Computed values

## rock-salt CaSe
MS2 results
average volume per atom: 26.2 Å^3/atom

## Gd2AlGe6 in C2/m, No. 12
r2SCAN results
average Gd Bader charge: 1.50 e
average Al Bader charge: 1.71 e
average Ge Bader charge: -0.78 e

## CsMgZn3As3 in Pmm2, No. 25
HSE06 results
calculated VBM–CBM gap: 0.96 eV

## DyNiBi in F-43m, No. 216, Dy vacancy defect, in the growth that favours it most
r²SCAN with HSE06 band edges results
remark: further charges may be stable
formation energy in the -2 charge state with the Fermi level at the valence band maximum: 1.92 eV
formation energy in the -3 charge state with the Fermi level at the valence band maximum: 2.03 eV

## CuSbS3 in R-3, No. 148, holes
HSE06 with spin–orbit coupling results
thermoelectric power at 900 K and a carrier density of 1e+18 cm⁻³: 347 μV K⁻¹
thermoelectric power at 900 K and a carrier density of 1e+19 cm⁻³: 545 μV K⁻¹
thermoelectric power at 900 K and a carrier density of 1e+20 cm⁻³: 355 μV K⁻¹
thermoelectric power at 900 K and a carrier density of 1e+21 cm⁻³: 160 μV K⁻¹

## Co2AlSi2 in P-3m1, No. 164
vdW-DF3-opt2 results
mean density of states in a window of roughly ±0.4 eV centred on E_F: 0.334 states/eV per atom

## SrAu6In4 in P-6
r2SCAN results
remark: metallic, and in good metals electrons carry most of the heat
ratio of bulk to shear moduli (K/G): 4.38
P-wave velocity V_P: 2.86 km s⁻¹
shear wave velocity: 1.20 km s⁻¹
average sound velocity: 1.35 km s⁻¹
T_D: 144 K
minimum lattice contribution to the thermal conductivity: 0.37 W m⁻¹ K⁻¹

## Ni2ZrSb in Pmma, No. 51
r2SCAN results
remark: the magnetic order is undecided
total magnetic moment per atom: 0.10 μB per atom

## Cd4Hg2S3TeSe2 in Cm, -1.2% biaxial strain in the (001) plane
HSE06 results
calculated VBM–CBM gap: 0.68 eV

## K2ZnGeF6 in R-3, No. 148
r2SCAN results
mean K Bader volume: 19.0 Å³
mean Zn Bader volume: 8.4 Å³
mean Ge Bader volume: 13.3 Å³
mean F Bader volume: 14.8 Å³

## Y2VO4(AsO4) in I-4m2
r2SCAN results
remark: without LO-TO splitting
highest-frequency Γ mode without LO–TO splitting: 912 cm-1

## Rb24Pb7GeF48 in P1, No. 1
r2SCAN results
highest magnetic moment on any atom: 0.17 μB
net magnetization: 0.00 T

## Pd13Pt2 in P-1
r2SCAN results
net magnetization: 0.34 T
spin polarization P at the Fermi energy: -67 %

## RbNbO3 in P4mm, No. 99, Rb vacancy defect, in the growth that favours it most
r²SCAN with HSE06 band edges results
remark: further charges may be stable
defect formation energy with E_F halfway between the VBM and CBM: 0.83 eV

## Ba6Hf3S13 in P2, No. 3
HSE06 results
calculated direct band gap: 1.05 eV

## Sr2YAg5Se6 in C2/m, No. 12
r2SCAN results
compression modulus: 53 GPa